Ba2NiSbO6 [Fm-3m, cubic] | r²SCAN | unit-cell volume: 516.5 Å³ | number of atoms in the cell: 40